First-principles data

| Compound | Space group | Functional | Electron density-of-states effective mass [m₀] | Conduction band effective density of states Nc at room temperature [cm⁻³] | Energy separation between the two lowest conduction bands [eV] | Effective mass of a hole (m*h) [m₀] | Hole density-of-states effective mass [m₀] | 300 K effective density of valence-band states NV [cm⁻³] |
|---|---|---|---|---|---|---|---|---|
| β-PtO2 | Pnnm | r2SCAN meta-GGA | 6.9 | 4.5e+20 | 0.00 | 1.2 | 4.1 | 2.1e+20 |